First-principles data

| Formula | Symmetry | Case | Functional | Remark | Computed band gap [eV] | measured |
|---|---|---|---|---|---|---|
| CoTi3Se6 | R-3 | - | r2SCAN | - | 0.00 | - |
| Cr1 F6 Mg1 | P312 | (112̄0) surface plane, d_slab = 4.8 Å | r2SCAN | - | 0.92 | - |
| Br12 Cs5 Sb2 | C2/m | - | HSE06 | - | 0.00 | - |
| F6 Ge1 Rb2 V1 | Fm3̄m | - | HSE06 | - | 3.54 | - |
| Cd2 S3 Zn1 | Cc | - | r²SCAN0 | - | 3.46 | - |
| Rb3Np2ZrS6 | C2/m | - | HSE06 | - | 0.16 | - |
| In3OCl7 | P3m1 | - | HSE06 | - | 4.21 | - |
| Bi2 O6 Os1 | P1̄ | - | HSE06 | - | 0.00 | - |
| Ca1 Mn3 O13 P3 | P2₁/m | - | HSE06 | - | 2.26 | - |
| SrRhPd2Ga4 | R-3m | - | r2SCAN | - | 0.00 | - |
| As4 Cu2 O16 Zn3 | P1 | - | HSE06 | - | 2.09 | - |
| BaAs2O6 | P-31m | - | DD-r²SCANH with spin-orbit coupling | - | 6.99 | - |
| Au4 Co1 Cu5 | P3m1 | - | SOGGA | - | 0.00 | - |
| Be2Si2Bi3Sb | C2 | - | optPBE-vdW | - | 0.18 | - |
| InGdO₃ | Ia3̄ | random alloy | HSE06 | - | 3.73 | - |
| Ca5 Mn8 O13 | R3m | - | r²SCAN+U | - | 2.30 | - |
| Ag2 Cd3 Mg1 Sc6 | I4mm | - | r2SCAN | - | 0.00 | - |
| wurtzite lithium bromide | P6₃mc | - | r2SCAN | - | 5.64 | LiBr (NaCl structure, Fm-3m): band gap = 7.6 eV |
| Li4 Pt3 Si1 | R32 | - | HSE06 | - | 0.00 | - |
| SrB2PbSe6 | R-3 | - | r2SCAN | doubtful: the gap is so narrow that the bands may be crossed or inverted | 0.10 | - |
| Ba4Si3GeN8 | P-4 | - | r²SCAN50 | - | 6.09 | - |
| Br1 Nb2 Se8 | I422 | - | HSE06 | - | 0.00 | - |
| rock-salt GaTe | Fm-3m | +1.5% uniaxial strain along [001] | vdW-DF-cx | - | 0.00 | unstrained GaTe (layered, C2/m): band gap = 1.8 eV (0 K) |
| Ag1 In1 Pd1 Pt1 | Pmmm | - | HSE06 | - | 0.00 | - |